Simulation summary

## NbCrS5 [P21/m]
r2SCAN+rVV10 results
S_vib at 50 K: 10.5 J/(mol K)
S_vib at 100 K: 42.0 J/(mol K)
S_vib at 200 K: 113.4 J/(mol K)
S_vib at 298 K: 170.8 J/(mol K)
S_vib at 600 K: 284.2 J/(mol K)
S_vib at 1000 K: 371.0 J/(mol K)

## VW2S3Se3 [Cm], biaxially strained by -1.5% in the (100) plane
PBEsol+DMFT results
coefficient of the T-linear term in the electronic heat capacity: 12.852 mJ/(mol K²)

## Mo6SnPb [Pm-3]
PBEsol+DMFT results
coefficient of the T-linear term in the electronic heat capacity: 12.072 mJ/(mol K²)

## Cu2CaO3 [Pmmn]
r²SCAN results
S_vib at 50 K: 9.0 J/(mol K)
S_vib at 100 K: 33.6 J/(mol K)
S_vib at 200 K: 87.6 J/(mol K)
S_vib at 298 K: 132.0 J/(mol K)
S_vib at 600 K: 225.6 J/(mol K)
S_vib at 1000 K: 299.4 J/(mol K)

## alpha-lead(II) orthovanadate (Pb3V2O8)
r²SCAN results
S_vib at 50 K: 64 J/(mol K)
S_vib at 100 K: 144 J/(mol K)
S_vib at 200 K: 273 J/(mol K)
S_vib at 298 K: 368 J/(mol K)
S_vib at 600 K: 566 J/(mol K)
S_vib at 1000 K: 723 J/(mol K)
experimental value: Pb3V2O8 (P21/c): standard entropy = 354 J/(mol K) (298 K)

## La2Rh9B6 [P6/mmm]
r²SCAN results
energy above the ground-state hull: 0.0 meV/atom
cohesive energy (E_coh): 6.24 eV atom⁻¹
DOS(EF): 0.22 per eV per atom
bare Sommerfeld coefficient: 8.8 mJ/(mol K²)
ρ_calc: 8.94 g cm⁻³

## Ti3TaC2 [P-3m1]
PBEsol+DMFT results
coefficient of the T-linear term in the electronic heat capacity: 14.286 mJ/(mol K²)

## In2Sc6B [Fm-3m]
r²SCAN results
energy above the ground-state hull: 0.0 meV/atom
cohesive energy (E_coh): 4.40 eV atom⁻¹
DOS(EF): 0.74 per eV per atom
bare Sommerfeld coefficient: 15.66 mJ/(mol K²)
ρ_calc: 4.35 g cm⁻³

## TaIrRhO6 [P42nm]
r²SCAN results
energy above the ground-state hull: 45 meV/atom
cohesive energy (E_coh): 5.91 eV atom⁻¹
DOS(EF): 0.04 per eV per atom
bare Sommerfeld coefficient: 0.81 mJ/(mol K²)
ρ_calc: 9.56 g cm⁻³
formation enthalpy with spin-orbit coupling: -1.747 eV atom⁻¹

## Ag3In with bismuth occupying 2 out of 5 indium sites
r²SCAN results
volume change on formation from the elements: -6.58 %
enthalpy of formation from the elements: 0.0217 eV/atom
energy relative to competing phases: 0.0490 eV/atom

## Ca3Ba2 [Cmce]
r²SCAN results
energy above the ground-state hull: 62 meV/atom
cohesive energy (E_coh): 2.00 eV atom⁻¹
DOS(EF): 0.69 per eV per atom
bare Sommerfeld coefficient: 8.10 mJ/(mol K²)
ρ_calc: 2.44 g cm⁻³

## Ta2W3CrN6 [C2/m]
PBEsol+DMFT results
coefficient of the T-linear term in the electronic heat capacity: 13.97 mJ/(mol K²)

## Sn2La5Si2 [Cmce]
r²SCAN results
energy above the ground-state hull: 37 meV/atom
cohesive energy (E_coh): 4.77 eV atom⁻¹
DOS(EF): 0.34 per eV per atom
bare Sommerfeld coefficient: 7.20 mJ/(mol K²)
ρ_calc: 5.88 g cm⁻³
formation enthalpy with spin-orbit coupling: -0.826 eV atom⁻¹

## ordoñezite (zinc antimonate) (ZnSb2O6)
r²SCAN results
CV at 50 K: 18.9 J/(mol K)
CV at 100 K: 62.1 J/(mol K)
CV at 200 K: 126.9 J/(mol K)
CV at 298 K: 164.7 J/(mol K)
CV at 600 K: 205.2 J/(mol K)
CV at 1000 K: 216.9 J/(mol K)

## NbPt2S3Te3 [Cm]
PBEsol+DMFT results
coefficient of the T-linear term in the electronic heat capacity: 17.289 mJ/(mol K²)

## SnSi9 [I-4]
PET-OMAD-S (machine-learned potential) results
lowest Γ-point phonon frequency excluding acoustic modes (imaginary reported as negative): 111.7 cm-1
mean linear expansion coefficient α at room temperature: 2.347 ppm/K
macroscopic Grüneisen parameter at room temperature: 0.353
constant-pressure heat capacity (Cp) at room temperature: 206.3 J/(mol K)
third-law entropy at 298.15 K: 226.3 J/(mol K)